Calculated properties

Within HSE06, InGa4P3As2 (space group Imm2, #44) is found to have a volume of the unit cell of 448.0 Å³ and a number of formula units Z of 2. Within r²SCAN, B3SbAs2 (space group Imm2) is found to have a conventional cell volume (12 atoms) of 181.3 Å³. Within PBEsol, Ba2SiGeO6 (space group P2_1, #4) is found to have a unit cell volume of 325.4 Å³, a number of formula units Z of 2 and a volume per atom of 16.27 Å³. Within TPSS, breithauptite (NiSb) (space group P63/mmc) is found to have a cell volume V (Z = 2) of 68.22 Å³. Within r²SCAN, Mn5Ga2Si (space group I4/mmm, #139) is found to have a unit-cell volume of 212.9 Å³ and a number of formula units Z of 2. NiRh2O4 (space group Imma, #74) was studied in r²SCAN+U, where its volume of the conventional unit cell equals 308.0 Å³ and its number of formula units Z equals 4. Within SevenNet-0 (machine-learned potential), LiNbO3-type LiOsO3 is found to have a volume of the unit cell (hexagonal axes) of 301.4 Å³ and a number of formula units Z of 6. Within r²SCAN, ZrOs2 (space group P6_3/mmc, #194) is found to have a unit cell volume (12 atoms) of 200.8 Å³. Within PBE, PdPtGe2 (space group Pmn2_1, #31) is found to have a volume of the conventional unit cell of 135.7 Å³ and a number of atoms in the cell of 8. Within PET-OMAD-S+D3(BJ) (machine-learned potential), YCl3 (space group C2/m, #12) is found to have a volume of the unit cell (16 atoms) of 450.9 Å³ and a volume per atom of 28.18 Å³. Within MACE-MPA-0 (machine-learned potential), PtPdSi2 (space group Pmn2_1, #31) is found to have a unit-cell volume of 119.6 Å³, a number of atoms in the cell of 8 and a volume per atom of 14.95 Å³. Within PET-OMat-S (machine-learned potential), W2CoCu (space group Pmm2, #25) is found to have a unit cell volume of 54.33 Å³, a number of formula units Z of 1 and a volume per atom of 13.58 Å³. Within r²SCAN, Ti6Al2N (space group Fm-3m, #225) is found to have a cell volume of 543.6 Å³ and a number of atoms in the cell of 36. TiSn3S3Se5 (space group Pm, #6) was studied in rVV10, where its cell volume V equals 300.4 Å³ and its number of formula units Z equals 1. K5Na7O6 (space group C2, #5) was studied in r²SCAN, where its conventional cell volume equals 614.5 Å³ and its number of atoms in the cell equals 36. Within r²SCAN+rVV10, GeTeS (space group I4/mmm, #139) is found to have a volume of the unit cell of 326.8 Å³ and a number of formula units Z of 4. Within MACE-MPA-0+D3(BJ) (machine-learned potential), InIBr2 (space group Cm, #8) is found to have a volume of the unit cell (16 atoms) of 556.1 Å³. Within PET-OMat-S (machine-learned potential), CsTaCl6 (space group C2/m, #12) is found to have a volume of the conventional unit cell (Z = 2) of 590.3 Å³ and a volume per atom of 36.90 Å³. Within SevenNet-l3i5+D3(BJ) (machine-learned potential), In2Ga4SeS5 (space group Cm, #8) is found to have a cell volume (24 atoms) of 571.2 Å³. Within PBEsol, In2SbN (space group P-4m2, #115) is found to have a cell volume V of 94.46 Å³ and a number of atoms in the cell of 4. Zr2NbO6 (space group Immm, #71) was studied in PBEsol, where its volume of the unit cell (18 atoms) equals 190.7 Å³. W2MoTaS8 (space group P-6m2, #187) was studied in PBE+D3(BJ), where its conventional cell volume equals 212.3 Å³ and its number of atoms in the cell equals 12. Within PBE, Li3Si2 (space group P4/mbm, #127) is found to have a unit cell volume of 159.0 Å³ and a number of atoms in the cell of 10. Within r²SCAN, D0a NbPt3 is found to have a unit cell volume of 125.6 Å³, a number of formula units Z of 2 and a volume per atom of 15.70 Å³.